Simulation summary

| Formula | Symmetry | Method | Slack-model lattice thermal conductivity κL at 300 K [W m-1 K-1] |
|---|---|---|---|
| La4O4S3 | Amm2 | Slack's formula on r2SCAN's elastic constants | 3.7 |